HSE06 with independent particles gives GdVO4 (gadolinium orthovanadate) (I41/amd) an Abbe number from the HSE06 band structure of 31.8, an electronic dielectric constant ε∞ (HSE06, IPA) of 3.96 and an α at 193 nm based on the HSE06 electronic structure of 44.79 per μm.